First-principles data

ordered GaP0.5Sb0.5 (P3m1), P3m1 ordered phase, 38% dissimilar pairs | HSE06 (remark: doubtful: it includes the strain energy of another functional's geometry) | E_rel (reference: P3m1 ordering, 25% unlike pairs) 1.723 meV atom⁻¹